First-principles data

Crystal  Space group  System  Theory  Result
monoclinic C17H16HgO2S2  P21  -  r2SCAN+rVV10  hole effective mass along [010] 8.3 m_e; mh* along a 24 m_e
triclinic zinc molybdenum oxide (ZnMoO4)  P-1  (010)-oriented surface, terminated by O over 2 O and Mo, from the bulk band edges  r2SCAN  conduction band minimum below the vacuum level 4.89 eV
CuScBiCrO6  Cm  -  r2SCAN+rVV10  mean atomic volume 11.3 Å³ per atom
film of TiAl (101) on bixbyite-type Sc2O3 (110)  -  -  r2SCAN+rVV10 with HSE06 band edges  Ec − EF at the interface 1.17 eV
NaV3(PO4)3  Ima2  -  r2SCAN+U  C11 209 GPa; C12 34.6 GPa; C13 53.9 GPa; C22 246 GPa; C23 66.7 GPa; C33 171 GPa
cubic chromium ruthenium rhodium germanide (CrRuRhGe)  F-43m  -  r2SCAN  net magnetic moment μ 0.00 μB per atom
monoclinic Mg-Pd-Pt compound Mg2Pd3Pt4  C2/m  -  r2SCAN  450 nm reflectance 61 %; 550 nm reflectance 64 %; 633 nm reflectance 66 %; 650 nm reflectance 66 %
Mn2GeSe4  Pnma  -  r2SCAN  bulk modulus K 51 GPa